rock salt YbS (Fm-3m); r2SCAN meta-GGA (remark: doubtful); unit cell volume: 171.6 Å³; number of formula units Z: 4
SnMnAu2 (Fm-3m); SevenNet-0 (machine-learned potential); unit cell volume (16 atoms): 305.2 Å³
CoTi4P (I422); HISS; unit cell volume: 169.9 Å³; number of atoms in the cell: 12
NbScPTe2 (R3m); PBE+D3(BJ); volume of the conventional unit cell (hexagonal axes, Z = 3): 333.9 Å³
AuF3 (P6322); r2SCAN+D3(BJ)+SOC; unit-cell volume (Z = 2): 114.4 Å³; volume per atom: 14.30 Å³
Sn2GePb7 (R3m); DFT (PBEsol); unit cell volume (hexagonal axes): 1136 Å³; number of atoms in the cell: 30
GaCr3C2 (P6_3/mmc); HISS (remark: doubtful); volume of the conventional unit cell (Z = 2): 137.0 Å³; volume per atom: 11.42 Å³
Y3CoO6 (Cmc21); HSE06 hybrid DFT; unit cell volume (40 atoms): 528.4 Å³
CrMgK2F6 (P4/mmm); r2SCAN+U; conventional cell volume: 136.0 Å³; number of atoms in the cell: 10; volume per atom: 13.60 Å³
Bi3AsS2Se4 (Cm); r2SCAN+D3(BJ); volume of the unit cell: 536.9 Å³; number of formula units Z: 2
monoclinic HfO2; PET-OMATPES (a learned potential that was trained on r2SCAN), at its own relaxed structure and not DFT's; cell volume V (Z = 4): 136.4 Å³
ThRb2I2Cl4 (I4/mmm); r2SCAN+rVV10; conventional cell volume: 664.9 Å³; number of formula units Z: 2; volume per atom: 36.94 Å³
InBNAs (R3m); MACE-MPA-0 (machine-learned potential); unit cell volume (hexagonal axes, Z = 6): 369.9 Å³
Mg3BeS4 (I-42m); HSE06 hybrid DFT; volume of the unit cell: 324.1 Å³; number of atoms in the cell: 16
Mn2Cs2O3 (P2_1/c); PBE+U; unit cell volume (Z = 2): 270.1 Å³
Ti2ScCl6 (C2); r2SCAN+U+rVV10; unit cell volume (Z = 2): 404.3 Å³
CsDyCdTe3 (Cmcm); r2SCAN+rVV10; unit cell volume: 882.7 Å³; number of atoms in the cell: 24; volume per atom: 36.78 Å³
anhydrite (CaSO4) (Cmcm); r2SCAN0; volume of the conventional unit cell (24 atoms): 301.0 Å³
GaInAsP (P-4m2); PET-OMat-S (machine-learned potential); unit cell volume: 200.5 Å³; number of atoms in the cell: 8
AlZnTi (P-6m2); HSE06 hybrid DFT; cell volume: 46.25 Å³; number of atoms in the cell: 3; volume per atom: 15.42 Å³
SnZr3N (P6_3/mmc); DFT (PBE); cell volume: 186.9 Å³; number of atoms in the cell: 10
InLiO2 (P4_12_12); DFT (PBEsol); unit cell volume (Z = 4): 215.5 Å³
Zn4SeTe3 (I-42m); Stillinger-Weber (force field); cell volume: 430.1 Å³; number of formula units Z: 2
ZnMgTe2 (P-4m2); DFT (PBE); conventional cell volume (4 atoms): 127.3 Å³
Ga4IrZr (Cmcm); r2SCAN meta-GGA; volume of the conventional unit cell: 405.4 Å³; number of atoms in the cell: 24
HfZrH4 (C2/m); DFT (PBEsol); unit-cell volume (12 atoms): 104.8 Å³; volume per atom: 8.731 Å³
Ni4LaGd (F-43m); PET-OMat-S (machine-learned potential); cell volume V (24 atoms): 384.2 Å³; volume per atom: 16.01 Å³
KEuPSe4 (P21/m); r2SCAN0; volume of the conventional unit cell (Z = 2): 421.3 Å³; volume per atom: 30.09 Å³
omega-phase Nb; r2SCAN meta-GGA; unit cell volume: 55.08 Å³; number of atoms in the cell: 3
half-Heusler TiNiSb; PW91; unit cell volume (Z = 4): 212.3 Å³
TiMnO4 (Cmmm); HSE06 hybrid DFT; cell volume V (Z = 2): 116.5 Å³
RaN4 (Pnma); r2SCAN meta-GGA; cell volume V (20 atoms): 348.2 Å³; volume per atom: 17.41 Å³